Calculations on hole carriers in Mg3AsN (space group P4/mbm, #127) with r2SCAN+SOC yield a highest power factor over relaxation time (with a coefficient of at least 100 microvolt per K, 300 K) of 4.9 ×10¹⁰ W/(m K² s) and a highest power factor over relaxation time (with a coefficient of at least 100 microvolt per K, 600 K) of 19 ×10¹⁰ W/(m K² s).
With r2SCAN+SOC, we obtain for electron carriers in C2H6KN4O4P (space group Fdd2, #43) (remark: The electrons are so heavy that they may hop rather than move in bands, which the calculation assumes) a highest power factor over relaxation time (300 K) of 7.8 ×10¹⁰ W/(m K² s), a highest power factor over relaxation time (600 K) of 10 ×10¹⁰ W/(m K² s) and a highest power factor over relaxation time (900 K) of 11 ×10¹⁰ W/(m K² s).
Calculations on electron carriers in TeSe2 (space group R-3m, #166) with HSE06+SOC yield a highest power factor over relaxation time (with a coefficient of at least 100 microvolt per K, 300 K) of 2.0 ×10¹⁰ W/(m K² s), a highest power factor over relaxation time (with a coefficient of at least 100 microvolt per K, 600 K) of 5.9 ×10¹⁰ W/(m K² s) and a highest power factor over relaxation time (with a coefficient of at least 100 microvolt per K, 900 K) of 17 ×10¹⁰ W/(m K² s).
Calculations on electron carriers in Ge5TeSe4 (space group C2/m, #12) with HSE06+SOC yield a highest power factor over relaxation time (with a coefficient of at least 100 microvolt per K, 300 K) of 17 ×10¹⁰ W/(m K² s).
With r2SCAN+SOC, we obtain for electrons in AgAlP2Se6 (space group C2) a highest power factor over relaxation time (300 K) of 13 ×10¹⁰ W/(m K² s), a highest power factor over relaxation time (600 K) of 26 ×10¹⁰ W/(m K² s) and a highest power factor over relaxation time (900 K) of 34 ×10¹⁰ W/(m K² s).
With r2SCAN+SOC, we obtain for electron carriers in KSmTe2 (space group R-3m, #166) a highest power factor over relaxation time (300 K) of 13 ×10¹⁰ W/(m K² s), a highest power factor over relaxation time (600 K) of 36 ×10¹⁰ W/(m K² s) and a highest power factor over relaxation time (900 K) of 63 ×10¹⁰ W/(m K² s).
Calculations on electron carriers in V2WO8 (space group Cm, #8) with HSE06+SOC yield a highest power factor over relaxation time (300 K) of 13 ×10¹⁰ W/(m K² s), a highest power factor over relaxation time (600 K) of 25 ×10¹⁰ W/(m K² s) and a highest power factor over relaxation time (900 K) of 32 ×10¹⁰ W/(m K² s).
With HSE06+SOC, we obtain for electron carriers in CsYCdSe3 (space group Cmcm, #63) a highest power factor over relaxation time (with a coefficient of at least 100 microvolt per K, 300 K) of 6.8 ×10¹⁰ W/(m K² s) and a highest power factor over relaxation time (with a coefficient of at least 100 microvolt per K, 600 K) of 22 ×10¹⁰ W/(m K² s).
Calculations on electrons in KAsOF4 (space group P21/c) with r2SCAN+SOC yield a highest power factor over relaxation time (300 K) of 3.9 ×10¹⁰ W/(m K² s), a highest power factor over relaxation time (600 K) of 9.5 ×10¹⁰ W/(m K² s) and a highest power factor over relaxation time (900 K) of 15 ×10¹⁰ W/(m K² s).
Calculations on electron carriers in TiRuRhGa (space group F-43m, #216) with HSE06+SOC yield a highest power factor over relaxation time (300 K) of 44 ×10¹⁰ W/(m K² s), a highest power factor over relaxation time (600 K) of 79 ×10¹⁰ W/(m K² s) and a highest power factor over relaxation time (900 K) of 100 ×10¹⁰ W/(m K² s).
With HSE06+SOC, we obtain for electron carriers in KCu2NbS4 (space group Ama2, #40) a highest power factor over relaxation time (300 K) of 17 ×10¹⁰ W/(m K² s), a highest power factor over relaxation time (600 K) of 24 ×10¹⁰ W/(m K² s) and a highest power factor over relaxation time (900 K) of 24 ×10¹⁰ W/(m K² s).
Calculations on electron carriers in Cu2ZnSiTeSe3 (space group Cm, #8) with HSE06+SOC yield a highest power factor over relaxation time (300 K) of 3.4 ×10¹⁰ W/(m K² s), a highest power factor over relaxation time (600 K) of 13 ×10¹⁰ W/(m K² s) and a highest power factor over relaxation time (900 K) of 27 ×10¹⁰ W/(m K² s).